Computed values

C₁₄H₁₀N₂O₅Zn (P2/c) by r²SCAN+rVV10 -> c-axis hole effective mass 24 m_e, b-axis hole effective mass 43 m_e
vanadia (V₂O₅) (P-1) by DFT-r2SCAN -> hole effective mass at 15° from the b axis 1.9 m_e, mh* (25° from a) 5.3 m_e, effective mass of holes at 20° to the ab-plane normal 20 m_e
As₂Ir₂Sr (P3₂21) by DFT-r2SCAN -> effective mass of holes in the a–b plane 0.75 m_e, c-axis hole effective mass 0.40 m_e
FeTiRuO6 (P-31c) by r²SCAN+U -> effective mass of holes in the a–b plane 3.3 m_e, c-axis hole effective mass 2.0 m_e
AmCl₆Cu (C2/m) by r²SCAN+rVV10 -> hole effective mass mh* at 9° to the [101] axis 1.1 m_e, hole effective mass mh* at 11° to the [10−1] axis 4.1 m_e
FrInO₈Se₂ (P-3) by DFT-r2SCAN -> effective mass of holes in the a–b plane 7.0 m_e, c-axis hole effective mass 2.9 m_e
BiNa₆O₆Rb (R-3m) by DFT-r2SCAN -> effective mass of holes in the a–b plane 6.8 m_e, c-axis hole effective mass 16 m_e
H₈La₂Mg (Immm) by DFT-r2SCAN -> c-axis hole effective mass 0.40 m_e, mh* (∥ a) 0.42 m_e, b-axis hole effective mass 0.46 m_e
lithium zinc vanadate (LiZnVO₄) (Imma) by DFT-r2SCAN -> c-axis hole effective mass 1.3 m_e, b-axis hole effective mass 1.4 m_e, mh* (∥ a) 2.5 m_e
NaTlTeF6 (P-31c) by DFT-r2SCAN -> effective mass of holes in the a–b plane 1.7 m_e, c-axis hole effective mass 1.0 m_e
zirconium titanate (ZrTiO₄) (Cmmm) by DFT-r2SCAN -> b-axis hole effective mass 1.8 m_e, mh* (∥ a) 1.9 m_e, c-axis hole effective mass 2.2 m_e
Br₆CsHg₂Li (R-3) by r²SCAN+rVV10 -> effective mass of holes in the a–b plane 2.0 m_e
Cs2SnP2 (Ibam) by r²SCAN+rVV10 -> c-axis hole effective mass 0.86 m_e, b-axis hole effective mass 1.2 m_e, mh* (∥ a) 2.0 m_e
CaO₅PdV (P-1) by DFT-r2SCAN -> hole effective mass mh* at 18° to the [01−1] axis 3.3 m_e, hole effective mass mh* at 23° to the [011] axis 3.9 m_e, hole effective mass at 12° from the normal to the bc plane 14 m_e
InGeF3 (P21) by r²SCAN+rVV10 -> mh* along [101] 0.75 m_e, b-axis hole effective mass 2.4 m_e, hole effective mass mh* at 2° to the [10−1] axis 6.4 m_e
Cl₂Cr₂O (Fddd) by r²SCAN+U -> mh* (∥ a) 2.1 m_e, b-axis hole effective mass 2.7 m_e, c-axis hole effective mass 3.7 m_e
Na3BiO4 (P2/c) by DFT-r2SCAN -> mh* along [101] 2.0 m_e, b-axis hole effective mass 33 m_e, hole effective mass mh* at 2° to the [10−1] axis 47 m_e
TlBi(SeO4)2 (R-3) by DFT-r2SCAN -> effective mass of holes in the a–b plane 2.5 m_e, c-axis hole effective mass 0.82 m_e
CaMoON2 (P1) by DFT-r2SCAN -> hole effective mass at 16° from the normal to the bc plane 0.75 m_e, hole effective mass mh* at 28° to the [01−1] axis 0.96 m_e, hole effective mass mh* at 3° to the [111] axis 21 m_e
KCuGaF6 (P21/c) by DFT-r2SCAN -> b-axis hole effective mass 35 m_e, mh* (∥ a) 35 m_e
CaO₆Rh₂Te (R3) by DFT-r2SCAN -> effective mass of holes in the a–b plane 2.8 m_e, c-axis hole effective mass 7.4 m_e
LiPb2InO6 (R3) by DFT-r2SCAN -> effective mass of holes in the a–b plane 4.9 m_e, c-axis hole effective mass 3.4 m_e
Rb2Sc2As2O (I4/mmm) by r²SCAN+rVV10 -> effective mass of holes in the a–b plane 1.0 m_e, c-axis hole effective mass 2.8 m_e
Li₅O₅Pu (C2/m) by DFT-r2SCAN -> hole mass 2° off the c-axis 10 m_e, b-axis hole effective mass 27 m_e, hole effective mass at 2° from the normal to the bc plane 30 m_e
βII-trilithium vanadate by DFT-r2SCAN -> c-axis hole effective mass 4.4 m_e, mh* (∥ a) 5.5 m_e, b-axis hole effective mass 5.7 m_e
C₁₀H₁₁NO₄ (P-1) by r²SCAN+rVV10 -> hole effective mass mh* at 8° to the [1−11] axis 2.8 m_e, hole effective mass mh* at 23° to the [111] axis 5.3 m_e, hole effective mass mh* at 16° to the [10−1] axis 16 m_e
C₈H₂₄Cl₂N₂O (C2/c) by r²SCAN+rVV10 -> hole mass 13° off the c-axis 38 m_e, b-axis hole effective mass 41 m_e
BiF₄In (I4₁/amd) by DFT-r2SCAN -> effective mass of holes in the a–b plane 4.3 m_e, c-axis hole effective mass 2.0 m_e
K4RhSbCl12 (P4/mmm) by r²SCAN+rVV10 -> effective mass of holes in the a–b plane 1.8 m_e
CsCmTe₄ (P4/nbm) by r²SCAN+rVV10 -> effective mass of holes in the a–b plane 0.37 m_e
FeO₅PuSr (C2/c) by r²SCAN+U -> hole mass 5° off the c-axis 2.1 m_e, hole effective mass at 5° from the normal to the bc plane 4.7 m_e
RbLiPdCl6 (P312) by r²SCAN+rVV10 -> effective mass of holes in the a–b plane 7.6 m_e, c-axis hole effective mass 8.7 m_e